Q: What does r2SCAN give for Rh3InC (Pm-3m)?
A: The electric field gradient Vzz at Rh is 1.07 ×10²¹ V/m², the asymmetry parameter η of the Rh EFG tensor is 0.00, the electric field gradient Vzz at In is 0.00 ×10²¹ V/m² and the electric field gradient Vzz at C is 0.00 ×10²¹ V/m².

Task: estimate the r2SCAN result for ZrTaNb (I4mm).
Answer: electric field gradient Vzz at Zr -8.38 ×10²¹ V/m², asymmetry parameter η of the Zr EFG tensor 0.00, Zr quadrupolar coupling magnitude 35.7 MHz, highest NQR transition frequency for Zr 10.7 MHz, electric field gradient Vzz at Ta 14.3 ×10²¹ V/m² and asymmetry parameter η of the Ta EFG tensor 0.00

Q: What does r2SCAN+rVV10 give for C12H12CdN10O2 (P21/c)?
A: The electric field gradient Vzz at Cd is 5.87 ×10²¹ V/m², the asymmetry parameter η of the Cd EFG tensor is 0.78, the electric field gradient Vzz at O is -12.5 ×10²¹ V/m², the asymmetry parameter η of the O EFG tensor is 0.71, the O quadrupolar coupling magnitude is 7.75 MHz and the highest NQR transition frequency for O is 2.15 MHz.

Q: What does r2SCAN give for Nb4Ir5Ga (Pmmm)?
A: The electric field gradient Vzz at Ga is 5.95 ×10²¹ V/m², the asymmetry parameter η of the Ga EFG tensor is 0.45, the Ga quadrupolar coupling magnitude is 24.6 MHz and the highest NQR transition frequency for Ga is 12.7 MHz.

Q: What does r2SCAN give for TlCaHfF7 (Cmcm)?
A: The electric field gradient Vzz at Hf is -5.63 ×10²¹ V/m², the asymmetry parameter η of the Hf EFG tensor is 0.03, the Hf quadrupolar coupling magnitude is 458 MHz and the highest NQR transition frequency for Hf is 98.2 MHz.

Q: What does r2SCAN+rVV10 give for C12H14CuO7P2 (C2/c)?
A: The electric field gradient Vzz at Cu is 18.7 ×10²¹ V/m², the asymmetry parameter η of the Cu EFG tensor is 0.78, the Cu quadrupolar coupling magnitude is 99.7 MHz, the highest NQR transition frequency for Cu is 54.7 MHz, the electric field gradient Vzz at P is 3.26 ×10²¹ V/m² and the asymmetry parameter η of the P EFG tensor is 0.52.

Q: What does r2SCAN give for CaMgGe2 (Pnma)?
A: The electric field gradient Vzz at Ca is -1.76 ×10²¹ V/m², the asymmetry parameter η of the Ca EFG tensor is 0.27, the Ca quadrupolar coupling magnitude is 1.74 MHz, the highest NQR transition frequency for Ca is 0.369 MHz, the electric field gradient Vzz at Mg is 0.65 ×10²¹ V/m² and the asymmetry parameter η of the Mg EFG tensor is 0.74.

Task: estimate the r2SCAN+rVV10 result for RbKGeSeS2 (C2/m).
Answer: electric field gradient Vzz at Se 40.4 ×10²¹ V/m² and asymmetry parameter η of the Se EFG tensor 0.08

Task: estimate the r2SCAN+rVV10 result for Ba3Rh (C2/m).
Answer: electric field gradient Vzz at Rh -1.82 ×10²¹ V/m² and asymmetry parameter η of the Rh EFG tensor 0.18

Q: What does r2SCAN give for Ba3BiSc2O9 (P-3m1)?
A: The electric field gradient Vzz at Bi is -0.69 ×10²¹ V/m², the asymmetry parameter η of the Bi EFG tensor is 0.00, the Bi quadrupolar coupling magnitude is 7.05 MHz, the highest NQR transition frequency for Bi is 1.18 MHz, the electric field gradient Vzz at Sc is -0.08 ×10²¹ V/m² and the asymmetry parameter η of the Sc EFG tensor is 0.00.

Q: What does r2SCAN+U give for Mn2O3F (Cmcm)?
A: The electric field gradient Vzz at F is 11.4 ×10²¹ V/m² and the asymmetry parameter η of the F EFG tensor is 0.65.

Q: What does r2SCAN give for Sr2AlRhO6 (Fm-3m)?
A: The electric field gradient Vzz at Al is -0.02 ×10²¹ V/m², the electric field gradient Vzz at O is 9.49 ×10²¹ V/m², the asymmetry parameter η of the O EFG tensor is 0.01, the O quadrupolar coupling magnitude is 5.88 MHz and the highest NQR transition frequency for O is 1.76 MHz.